DFT results

Task: estimate the r2SCAN result for rhombohedral Mn3PdS6 (space group R-3).
Answer: volume scaling exponent of the magnetic moment 0.86 and bulk modulus −V(∂P/∂V) 57.5 GPa

Task: estimate the r2SCAN result for tetragonal Pd8Pt (space group I4/mmm).
Answer: volume scaling exponent of the magnetic moment 1.54 and bulk modulus −V(∂P/∂V) 191 GPa

Task: estimate the r2SCAN result for MgMnPtO6 (space group P-31c).
Answer: volume scaling exponent of the magnetic moment 1.04 and bulk modulus −V(∂P/∂V) 201 GPa

Q: What does r2SCAN give for orthorhombic Ti6InAl5 (space group Immm)?
A: The volume scaling exponent of the magnetic moment is 20.3 and the bulk modulus −V(∂P/∂V) is 109 GPa.

Task: estimate the r2SCAN result for orthorhombic Ti6PtGa5 (space group Immm).
Answer: volume scaling exponent of the magnetic moment 2.91 and bulk modulus −V(∂P/∂V) 133 GPa

Task: estimate the r2SCAN result for tetragonal SmMn4Co8 (space group I4/mmm) (remark: 4f moments left out).
Answer: volume scaling exponent of the magnetic moment 0.69 and bulk modulus −V(∂P/∂V) 129 GPa

Q: What does r2SCAN give for VNi4Ga3 (space group P4/mmm)?
A: The volume scaling exponent of the magnetic moment is 1.82 and the bulk modulus −V(∂P/∂V) is 180 GPa.

Task: estimate the r2SCAN result for trigonal V4Sn2CN (space group P-3m1).
Answer: volume scaling exponent of the magnetic moment 2.63 and bulk modulus −V(∂P/∂V) 145 GPa

Task: estimate the r2SCAN result for B2 LaHg.
Answer: volume scaling exponent of the magnetic moment -0.27 and bulk modulus −V(∂P/∂V) 55.6 GPa

Task: estimate the r²SCAN+U result for cubic Sr2MnAlO6 (space group Fm-3m).
Answer: volume scaling exponent of the magnetic moment 0.16 and bulk modulus −V(∂P/∂V) 179 GPa

Task: estimate the r2SCAN result for tetragonal Fe7Co (space group I4/mmm).
Answer: volume scaling exponent of the magnetic moment 0.53

Task: estimate the r2SCAN result for Ba5GaAl5 (space group P-6m2).
Answer: volume scaling exponent of the magnetic moment 1.55 and bulk modulus −V(∂P/∂V) 28.7 GPa

Task: estimate the r2SCAN result for triclinic MnGeO (space group P1).
Answer: volume scaling exponent of the magnetic moment 0.35 and bulk modulus −V(∂P/∂V) 59.1 GPa

Task: estimate the r²SCAN+rVV10 result for hexagonal Gd6NiTe2 (space group P-62m).
Answer: volume scaling exponent of the magnetic moment 0.12

Task: estimate the r2SCAN result for rhombohedral Mn2NiCuSb2 (space group R3m).
Answer: volume scaling exponent of the magnetic moment 0.14 and bulk modulus −V(∂P/∂V) 100 GPa

Q: What does r²SCAN+U give for triclinic Mn3O2F6 (space group P-1)?
A: The volume scaling exponent of the magnetic moment is 0.12 and the bulk modulus −V(∂P/∂V) is 79.4 GPa.

Task: estimate the r2SCAN result for tetragonal V4Mn5Zn (space group P4/mmm).
Answer: volume scaling exponent of the magnetic moment 1.29 and bulk modulus −V(∂P/∂V) 95.1 GPa

Task: estimate the r2SCAN result for tetragonal V2FeNiIr2Al2 (space group P-4m2).
Answer: volume scaling exponent of the magnetic moment 1.58 and bulk modulus −V(∂P/∂V) 215 GPa

Task: estimate the r2SCAN result for tetragonal EuPt2Si2 (space group I4/mmm).
Answer: volume scaling exponent of the magnetic moment -0.06 and bulk modulus −V(∂P/∂V) 123 GPa

Q: What does r2SCAN give for hexagonal CeNiP (space group P63/mmc)?
A: The volume scaling exponent of the magnetic moment is 1.64 and the bulk modulus −V(∂P/∂V) is 107 GPa.

Q: What does r2SCAN give for orthorhombic Zr4MnN2 (space group Cmcm)?
A: The volume scaling exponent of the magnetic moment is 1.67 and the bulk modulus −V(∂P/∂V) is 149 GPa.

Task: estimate the r2SCAN result for ZrFe6Ge4 (space group R-3m).
Answer: volume scaling exponent of the magnetic moment 0.65 and bulk modulus −V(∂P/∂V) 147 GPa

Q: What does r2SCAN give for hexagonal Mg3Ni2Ir3B (space group P-62m)?
A: The volume scaling exponent of the magnetic moment is 2.14 and the bulk modulus −V(∂P/∂V) is 176 GPa.

Q: What does r2SCAN give for CoIrGa2 (space group P4/mmm)?
A: The volume scaling exponent of the magnetic moment is 2.37 and the bulk modulus −V(∂P/∂V) is 210 GPa.